PBEsol predicts that K2GeBr4 [C2/m] (+1% biaxial strain in the (001) plane, other dimensions held) (remark: without LO-TO splitting) has a highest zone-center phonon of 151 cm⁻¹. r2SCAN+rVV10 gives a neutral Se-site vacancy (VSe) in CdZnSe2 [P-4m2] (Se-rich) a formation energy of 3.0 eV. r2SCAN+rVV10 predicts that Hf2AsTe2 [R-3m] has a band centre from the Fermi level (filled shells, Te 5s) of -11.30 eV, an electrons per atom (filled shells, Te 5p) of 4.3 and a band centre from the Fermi level (filled shells, Te 5p) of -2.87 eV. PBEsol+DMFT gives Mo3Si5C8 [P3m1] a largest lasting moment of a d shell in the paramagnet of 0.150 μB, a largest instantaneous moment of a d shell of 1.752 μB and a mass enhancement of the quasiparticles of 1.116. G0W0@HSE06 predicts that Rh2O3 [R-3c] (on the r2SCAN structure) has a calculated band gap of 2.6 eV. Measurements on it find a band gap of 1.4 eV (I). r2SCAN+rVV10 predicts that C34H26 [P-1] has an electron mass (at 16° from a) of 1.0 m_e and an electron mass (at 17° from the normal to the ac plane) of 8.9 m_e. r2SCAN+rVV10 gives Sr(OH)I·4H2O [P-1] an electrons per atom (filled shells, O 2p) of 5.1, a band centre from the valence band top (filled shells, O 2p) of -4.67 eV, an electrons per atom (filled shells, H 1s) of 0.4, a band centre from the valence band top (filled shells, H 1s) of -7.61 eV, an electrons per atom (filled shells, I 5p) of 5.6 and a band centre from the valence band top (filled shells, I 5p) of -0.90 eV. r2SCAN + SOC gives Y3CuGeSe7 [P63] a undoped Seebeck coefficient (a, 900 K) of -138 μV/K and a undoped Seebeck coefficient (c, 900 K) of -817 μV/K. r2SCAN gives NaEuPS4 [P21/m] a distance to the next valence band of its spin of 0.00 eV and a distance to the valence top of the other spin of 2.42 eV. r2SCAN+rVV10 gives NaLaIn2Cl6 [R3] a nearest neighbours (Na–Cl) of 2.73 Å, a nearest neighbours (La–Cl) of 2.76 Å and a nearest neighbours (In–Cl) of 3.15 Å. r2SCAN+rVV10 predicts that Ta2NbSe2S4 [Cm] has a states at the Fermi level of 0.22 per eV per atom. r2SCAN gives rhombohedral perovskite KNbO3 an electron mass (in the ab plane) of 1.1 m_e and an electron mass (along c) of 0.91 m_e. r2SCAN predicts that a neutral B vacancy (site 1 of 3) in NbW2MoB4 [Amm2] (24-atom cell, from the pure elements) has a formation energy of 1.5 eV. r2SCAN+U predicts that Cu2CoF6 [C2/m] has an elastic constant (C46) of 8.0 GPa. r2SCAN+rVV10 gives NaLiGeBr4 [Imma] a volume of 27 Å³ per atom. r2SCAN predicts that SrIrZn2 [Cm] has a volume of 22 Å³ per atom.